Formula	Symmetry	Case	Theory	Remark	Result
Mn2IrCo2NiAl2	Imma	-	SevenNet-l3i5 (machine-learned potential)	-	mean atomic volume 12.5 Å³/atom
K3MnCrO8 (potassium manganese chromium oxide)	No. 160	-	r²SCAN shifted to the HSE06 gap	-	computed onset–gap separation (E_onset − E_gap) 0.13 eV; E_onset (direct absorption, α = 10/μm) 2.26 eV; coefficient of direct absorption for 589 nm light 0.043 per μm; ideal solar cell efficiency for a 0.5 μm thick absorber with direct absorption only 11.7 %
RhPO4	No. 74	holes in the valence band	HSE06 with spin–orbit coupling	-	thermopower at 900 K for a doping level of 1e+18 cm⁻³ 798 uV/K; thermopower at 900 K for a doping level of 1e+19 cm⁻³ 600 uV/K; thermopower at 900 K for a doping level of 1e+20 cm⁻³ 402 uV/K; thermopower at 900 K for a doping level of 1e+21 cm⁻³ 207 uV/K
HoCo2Si2 (holmium cobalt silicide)	No. 139	(101)-oriented surface, terminated by half a plane of Ho, with Co beneath	r²SCAN	-	out-of-plane displacement of outer holmium atoms (positive away from the slab centre) -0.21 Å
MnScF6 (manganese scandium fluoride)	No. 15	-	r²SCAN+U	not an altermagnet	current spin polarization along the optimal direction 0.00 %; max. AM spin splitting 0.00 eV; average AM spin splitting 0.000 eV
intermetallic Ta5Fe	No. 123	-	r²SCAN	-	Fe spin moment magnitude (with SOC) 1.74 Bohr magnetons
monoclinic Ba2Bi2O5(10-1) covered by hexagonal Y5Ge3(0001)	-	-	r²SCAN+rVV10	this method failed a lab check: work of separation	work of separation W_sep 2.63 J/m^2
TiTaGeC	P-6m2	-	r²SCAN	-	average interband dielectric loss factor ε″ over the 800–2500 nm band 31
Yb2Co(SO4)2(TeO3)2	No. 2	-	r²SCAN+U	-	energy above the ground-state hull 0.0 meV/atom; density 5.27 g/cm3; formation energy with SOC -2.027 eV/atom
Pm-3n Mo3Ge(110) on R3m NiS(02-21)	-	-	r²SCAN+rVV10	-	work of separation W_sep 3.94 J/m^2; minimum interfacial distance 2.28 Å; contact potential difference -1.12 eV
Mn(PO4)F	No. 2	-	r²SCAN+U	-	C24 -31.7 GPa; C25 -5.6 GPa; C26 18.1 GPa; C34 -0.4 GPa; C35 16.4 GPa; C36 10.4 GPa
Zr2O	P-31m	(0001) surface	r²SCAN	-	vacuum work function 3.87 eV
CsRbCd2P2	P4mm	-0.8% biaxial strain in the (001) plane	PBEsol0+SOC	without LO-TO splitting	maximum zone-center phonon frequency (no LO-TO splitting) 264 cm-1
La2AgGaSe5 (lanthanum silver gallium selenide)	No. 36	-	r²SCAN+rVV10	-	EFG V_zz (Ag) 2.15 ×10²¹ V/m²; EFG asymmetry parameter η at the Ag site 0.35; EFG V_zz (Ga) -1.57 ×10²¹ V/m²; EFG asymmetry parameter η at the Ga site 0.55; magnitude of e²qQ/h at the Ga site 6.49 MHz; max. NQR freq. (Ga) 3.40 MHz
intermetallic CrMnFe2	No. 71	-	r²SCAN	-	magnetic moment on the chromium atom -2.48 Bohr magnetons; magnetic moment on the manganese atom 3.20 Bohr magnetons; magnetic moment on the iron atom 2.77 Bohr magnetons
Pb(NH3)2Cl2	No. 12	-	r²SCAN+rVV10	has imaginary modes	min. phonon freq. (imag. as negative) -32 cm-1; highest phonon frequency ω_max 3528 cm-1; highest LO phonon frequency at Γ 3528 cm-1